Computed values

With r2SCAN+rVV10, we obtain for Hf2Se3S (space group Pmn2_1) (at 600 K) a frequency at 50% cumulative lattice thermal conductivity for 100 nm grains of 51 1/cm and a frequency at 90% cumulative lattice thermal conductivity for 100 nm grains of 104 1/cm. With r²SCAN, we obtain for melanothallite (Cu2OCl2) (at 300 K) a frequency at 50% cumulative lattice thermal conductivity for 100 nm grains of 58 1/cm and a frequency at 90% cumulative lattice thermal conductivity for 100 nm grains of 198 1/cm. With r²SCAN, we obtain for Sm2O2Te (space group I4/mmm) (at 600 K) a frequency at 50% cumulative lattice thermal conductivity for 100 nm grains of 90 1/cm and a frequency at 90% cumulative lattice thermal conductivity for 100 nm grains of 419 1/cm. With r2SCAN+rVV10, we obtain for TlHoSe2 (space group R-3m) (at 600 K) a frequency at 50% cumulative lattice thermal conductivity for 100 nm grains of 51 1/cm and a frequency at 90% cumulative lattice thermal conductivity for 100 nm grains of 146 1/cm.